| compound | symmetry | functional | remark | result |
|---|---|---|---|---|
| rhombohedral intermetallic Zr3Ni8Al | R3m | r²SCAN | - | E_above_hull 57 meV atom⁻¹; cohesive energy 5.27 eV/atom; density of states at the Fermi level 0.70 per eV per atom; band-structure Sommerfeld coefficient γ_band 19.8 mJ/(mol K²); ρ_calc 8.02 g/cm³ |
| SrBiSb2 | P4/mmm | r²SCAN+rVV10 | - | E_above_hull 129 meV atom⁻¹; cohesive energy 3.00 eV/atom; density of states at the Fermi level 0.49 per eV per atom; band-structure Sommerfeld coefficient γ_band 4.56 mJ/(mol K²); ρ_calc 7.55 g/cm³; formation energy per atom including spin-orbit coupling -0.486 eV/atom |
| tetragonal intermetallic MgAg2Bi | P4/mmm | r²SCAN | - | E_above_hull 110 meV atom⁻¹; cohesive energy 2.46 eV/atom; density of states at the Fermi level 0.21 per eV per atom; band-structure Sommerfeld coefficient γ_band 1.96 mJ/(mol K²); ρ_calc 8.75 g/cm³; formation energy per atom including spin-orbit coupling -0.007 eV/atom |
| rhombohedral intermetallic Ca2Ag17 | R-3m | r²SCAN | - | E_above_hull 18 meV atom⁻¹; cohesive energy 2.87 eV/atom; density of states at the Fermi level 0.27 per eV per atom; band-structure Sommerfeld coefficient γ_band 12.0 mJ/(mol K²); ρ_calc 8.57 g/cm³ |
| cubic copper cadmium iron oxide (Cu3CdFe4O12) | Im-3 | r²SCAN+U | - | E_above_hull 74 meV atom⁻¹; density of states at the Fermi level 0.09 per eV per atom; band-structure Sommerfeld coefficient γ_band 4.4 mJ/(mol K²); ρ_calc 6.02 g/cm³ |
| monoclinic intermetallic Ti8V2Co | C2/m | r²SCAN | - | E_above_hull 41 meV atom⁻¹; cohesive energy 4.72 eV/atom; density of states at the Fermi level 0.79 per eV per atom; band-structure Sommerfeld coefficient γ_band 20.5 mJ/(mol K²); ρ_calc 5.15 g/cm³ |
| Sr2Au3Al4Sb | P-4m2 | r²SCAN | - | E_above_hull 127 meV atom⁻¹; cohesive energy 3.69 eV/atom; density of states at the Fermi level 0.40 per eV per atom; band-structure Sommerfeld coefficient γ_band 9.5 mJ/(mol K²); ρ_calc 7.47 g/cm³; formation energy per atom including spin-orbit coupling -0.639 eV/atom |
| tetragonal intermetallic YNi9Cu2 | P4/mbm | r²SCAN | - | E_above_hull 25 meV atom⁻¹; cohesive energy 4.60 eV/atom; density of states at the Fermi level 0.56 per eV per atom; band-structure Sommerfeld coefficient γ_band 15.8 mJ/(mol K²); ρ_calc 8.45 g/cm³ |
| hexagonal intermetallic NdAuSn | P63mc | r²SCAN | 4f levels left out | E_above_hull 22 meV atom⁻¹; density of states at the Fermi level 0.14 per eV per atom; band-structure Sommerfeld coefficient γ_band 1.02 mJ/(mol K²); ρ_calc 10.18 g/cm³; formation energy per atom including spin-orbit coupling -0.927 eV/atom |
| rhombohedral intermetallic NdAu3Al7 | R-3c | r²SCAN | 4f levels left out | E_above_hull 14 meV atom⁻¹; density of states at the Fermi level 0.18 per eV per atom; band-structure Sommerfeld coefficient γ_band 4.6 mJ/(mol K²); ρ_calc 7.66 g/cm³; formation energy per atom including spin-orbit coupling -0.570 eV/atom |
| tetragonal intermetallic La2Au3Al4Sn | P-4m2 | r²SCAN | - | E_above_hull 11 meV atom⁻¹; cohesive energy 4.34 eV/atom; density of states at the Fermi level 0.34 per eV per atom; band-structure Sommerfeld coefficient γ_band 7.9 mJ/(mol K²); ρ_calc 8.51 g/cm³; formation energy per atom including spin-orbit coupling -0.793 eV/atom |
| full-Heusler Co2TiGe | - | r²SCAN | - | E_above_hull 0.0 meV atom⁻¹; cohesive energy 5.01 eV/atom; density of states at the Fermi level 0.20 per eV per atom; band-structure Sommerfeld coefficient γ_band 1.88 mJ/(mol K²); ρ_calc 8.10 g/cm³ |
| orthorhombic intermetallic HfPd2 | Cmcm | r²SCAN | - | E_above_hull 14 meV atom⁻¹; cohesive energy 5.67 eV/atom; density of states at the Fermi level 0.42 per eV per atom; band-structure Sommerfeld coefficient γ_band 2.94 mJ/(mol K²); ρ_calc 12.96 g/cm³; formation energy per atom including spin-orbit coupling -0.812 eV/atom |
| monoclinic chromium manganese phosphide (CrMnP2) | P21/m | r²SCAN | - | E_above_hull 16 meV atom⁻¹; cohesive energy 3.92 eV/atom; density of states at the Fermi level 0.43 per eV per atom; band-structure Sommerfeld coefficient γ_band 4.00 mJ/(mol K²); ρ_calc 4.88 g/cm³ |
| orthorhombic intermetallic CoRh5 | Pmmm | r²SCAN | - | E_above_hull 40 meV atom⁻¹; cohesive energy 5.29 eV/atom; density of states at the Fermi level 1.28 per eV per atom; band-structure Sommerfeld coefficient γ_band 18.12 mJ/(mol K²); ρ_calc 11.88 g/cm³ |
| tetragonal intermetallic LaCu2Ga2 | P4/nmm | r²SCAN | - | E_above_hull 14 meV atom⁻¹; cohesive energy 3.96 eV/atom; density of states at the Fermi level 0.58 per eV per atom; band-structure Sommerfeld coefficient γ_band 6.80 mJ/(mol K²); ρ_calc 7.35 g/cm³ |